At the r2SCAN meta-GGA level, monoclinic Ga₂InSc₃N₆ (space group C2, No. 5) shows a unit-cell volume (24 atoms) of 264.6 Å³.
According to DFT (PBE), Ba2ZrPbO6 (space group Fm-3m) has a unit cell volume (40 atoms) of 626.9 Å³.
According to r2SCAN meta-GGA, cubic ZrZn₂O₄ (space group Fd3̄m, No. 227) has a unit cell volume (Z = 8) of 655.5 Å³ and a volume per atom of 11.71 Å³.
At the PET-OMat-S+D3(BJ) (machine-learned potential) level, irarsite (IrAsS) (space group P2₁3, No. 198) shows a cell volume V of 194.3 Å³ and a number of formula units Z of 4.